DFT results

Formula & Space group & Case & Functional & Remark & Result \\
\hline
tetragonal CaIrSn & P4/nmm & +3% (001) biaxial strain & optB86b-vdW & - & average DOS within approximately ±0.2 eV of the Fermi level 0.651 states/eV per atom \\
orthorhombic SnSe & Pnma & uniaxial strain ε = -1.6% along [100] & LDA & without LO-TO splitting & highest Γ-point phonon frequency 188 cm⁻¹ \\
Sr2NiMoO6 & I4/m & at 600 K & r2SCAN+U & - & 50% quantile of the κ$_{L}$-weighted phonon frequency distribution for a 100 nm grain size 111 cm⁻¹; 90% quantile of the κ$_{L}$-weighted phonon frequency distribution for a 100 nm grain size 375 cm⁻¹ \\
4H-SiC & - & F$_\text{i}$–Sc$_\text{Si}$ & HSE06 & - & metastable transition level ε(0/-) measured from the VBM 1.95 eV; metastable transition level ε(0/-) measured down from the CBM 1.19 eV; metastable transition level ε(-/2-) measured from the VBM 1.24 eV; metastable transition level ε(-/2-) measured down from the CBM 1.90 eV \\
cubic Cs$_{2}$CaPuBr$_{6}$ & Fm$\bar{3}$m & - & r2SCAN+U & - & absolute local spin moment on Pu including SOC 5.40 μ_B; spin contribution to the total magnetic moment with SOC 5.87 μB per formula unit \\
orthorhombic Ba$_{3}$NbP$_{3}$O & Pnma & - & r2SCAN & - & non-SOC r2SCAN band gap 1.38 eV \\
amorphous Fe–Ta–Hf–B (77 at.% Fe, 6 at.% Ta, 5 at.% Hf and 12 at.% B) & - & - & r2SCAN & a learned potential made the glass & mass density (ρ) 8.929 g/cm³; mean coordination number 12.385; mean bond length ⟨d⟩ 2.575 Å; formation energy relative to the pure elements 0.040 eV per atom \\
rhombohedral Ca$_{2}$Au$_{6}$Si$_{3}$ & R$\bar{3}$c & - & r2SCAN & - & calculated density 10.80 g/cm³; energy relative to competing phases 52 meV/atom; energy of cohesion 3.96 eV per atom; DOS at the Fermi level 0.39 per eV per atom \\
orthorhombic Sr$_{2}$Ge & - & temperature: 600 & r2SCAN & - & c-axis lattice thermal conductivity at 600 K from the Boltzmann transport equation with r2SCAN 0.75 W/(m K) \\
monoclinic Ag$_{2}$CdGeTeSe$_{3}$ & Cm & - & HSE06 + spin-orbit coupling & - & electrical conductivity per relaxation time σ/τ of the undoped material in its most conductive direction at 600 K 0.0075 ×10¹⁸ per Ω m s; electrical conductivity per relaxation time σ/τ of the undoped material in its most conductive direction at 900 K 0.12 ×10¹⁸ per Ω m s; σ/τ (no doping, second principal direction, T = 600 K) 0.0055 ×10¹⁸ per Ω m s; σ/τ (no doping, second principal direction, T = 900 K) 0.089 ×10¹⁸ per Ω m s; intrinsic conductivity per relaxation time σ/τ at 600 K along the least conductive axis 0.0048 ×10¹⁸ per Ω m s; intrinsic conductivity per relaxation time σ/τ at 900 K along the least conductive axis 0.079 ×10¹⁸ per Ω m s \\
monoclinic C$_{3}$H$_{5}$LiO$_{2}$ & P2$_{1}$/c & mobile electrons & r2SCAN + spin-orbit coupling & - & S at carrier concentration 1e+18 cm⁻³ and T = 300 K -653 μV K⁻¹; S at carrier concentration 1e+19 cm⁻³ and T = 300 K -455 μV K⁻¹; S at carrier concentration 1e+20 cm⁻³ and T = 300 K -256 μV K⁻¹; S at carrier concentration 1e+21 cm⁻³ and T = 300 K -67 μV K⁻¹ \\
trigonal LiInUBr$_{6}$ & P$\bar{3}$1c & - & r2SCAN+U & - & V/N 35.2 Å3/atom \\
Pb3CdSn2S6 & P-1 & - & HSE06 & - & theoretical largest spacing between adjacent energy levels near the Fermi level 0.676 eV; theoretical occupied-unoccupied gap 0.676 eV \\
GaBi & C2/m & - & HSE06 & - & theoretical bandgap 0.00 eV \\
monoclinic Cs$_{3}$LiPu$_{2}$Se$_{6}$ & C2/m & - & r2SCAN+rVV10 & - & energy of cohesion 3.85 eV per atom; calculated density 5.88 g/cm³; formation enthalpy with spin-orbit coupling -1.581 eV per atom \\
alpha-Ga2O3 & R-3c & at 300 K & r2SCAN & - & median free path ℓ of the phonons that carry heat 61 nm; median v$_{g}$ of heat-carrying phonons 3.9 km s⁻¹; median lifetime of heat-carrying phonons 12 ps \\